Simulation summary

Formula; Space group; Theory; Calculated DD-RSH-CAM Eg(min. direct) − Eg(fundamental) [eV]
hexagonal cesium tetrafluoroaluminate; P-62m; DD-RSH-CAM with spin-orbit coupling; 0.00
monoclinic aluminium phosphate; P21; DD-RSH-CAM; 0.00